DFT results

monoclinic Ba2HgS2Br2 in C2/m by SevenNet-0 (machine-learned potential) => cell volume V (Z = 2) 585.3 Å³
hexagonal HfVN2 in P-6m2 by PBE => volume of the conventional unit cell 41.15 Å³, number of formula units Z 1
orthorhombic NbSi in Cmcm by PBEsol => conventional cell volume 121.0 Å³, number of atoms in the cell 8, volume per atom 15.13 Å³
tetragonal Pb2HfTiO6 in I4/mmm by r2SCAN => unit cell volume 261.8 Å³, number of formula units Z 2
orthorhombic FeVO4 in Cmcm by r²SCAN+U => unit cell volume (24 atoms) 286.6 Å³, volume per atom 11.94 Å³
trigonal Sc4Zr9S24 in P-31m by r²SCAN+rVV10 => unit cell volume 850.6 Å³, number of atoms in the cell 37, volume per atom 22.99 Å³
cubic NiAl in P213 by PET-OMat-S (machine-learned potential) => unit cell volume (Z = 4) 98.28 Å³
cubic HfRh2Cd in Fm-3m by PBEsol => cell volume V (16 atoms) 257.8 Å³, volume per atom 16.11 Å³
cubic Cs2TlRuF6 in Fm-3m by PBEsol => unit cell volume 783.3 Å³, number of atoms in the cell 40
Zr2AlN MAX phase by PET-OMAD-S (machine-learned potential) => cell volume V (8 atoms) 128.5 Å³
CuRu3 in R-3m by SevenNet-l3i5 (machine-learned potential) => volume of the unit cell (hexagonal axes) 165.9 Å³, number of atoms in the cell 12
tetragonal PtNi3Al4 in P4/mmm by PBEsol => conventional cell volume 99.15 Å³, number of formula units Z 1, volume per atom 12.39 Å³